Computed values

1. AlWZr (space group Imma): r²SCAN width of the hyperbolic region 0.00 eV, average interband ε₂ between 800 and 2500 nm 39
2. ordered Al0.5Ga0.5Te (space group Cm): LDA (remark: doubtful: it includes the strain energy of another functional's geometry) formation energy from the elements -0.31 eV atom⁻¹
3. C10H9N3O2 (space group P21): r²SCAN+rVV10 average Bader volume of C 9.4 Å3, average Bader volume of H 5.5 Å3, average Bader volume of O 17.8 Å3, average Bader volume of N 13.7 Å3
4. OScY3 (space group Pm-3m): OFR2 DOS near EF (about ±0.4 eV) 1.182 states/eV per atom
5. As2BiLa6Sb3 (space group C2/m), Sb-121 Mossbauer data: r²SCAN+rVV10 average isomer shift relative to InSb 1.03 mm/s
6. AsN2Pa2 (space group P-3m1): r²SCAN free-carrier plasma energy without interband screening 1.05 eV, minimum principal-axis bare plasma energy ħω_p,min 0.81 eV, energy of the lowest plasmon mode 14.72 eV, solar absorptivity of the opaque material 62 %, daylight transmittance of a 10 nm film 26 %, width of the hyperbolic region 0.00 eV
7. ScTaIr2Sb2 (space group Pmn21): r²SCAN + SOC (remark: The undoped crystal's own electrons and holes change the coefficient by 10 μV/K or more up to 10¹⁹ per cm³ at 900 K, and the second set's often at heavier doping and lower temperature too. Those values hang on the gap, and on giving electrons and holes the same relaxation time. HSE06 gives these bands a gap of 1.12 eV) a-axis electrical conductivity per relaxation time σ/τ of the undoped material at 600 K 0.0058 ×10¹⁸ per Ω m s, a-axis electrical conductivity per relaxation time σ/τ of the undoped material at 900 K 0.11 ×10¹⁸ per Ω m s, undoped electrical conductivity over relaxation time along the b axis at 600 K 0.0013 ×10¹⁸ per Ω m s, undoped electrical conductivity over relaxation time along the b axis at 900 K 0.024 ×10¹⁸ per Ω m s, σc/τ (undoped, 600 K) 0.0045 ×10¹⁸ per Ω m s, σc/τ (undoped, 900 K) 0.086 ×10¹⁸ per Ω m s
8. Ir5SiTi (space group P4/mmm): r²SCAN volume 14.5 Å^3/atom